Calculated properties

When trigonal Br₆CoHf in P3̄1c, no. 163 is calculated with r2SCAN+U+rVV10, the ΔHf is -1.24 eV per atom.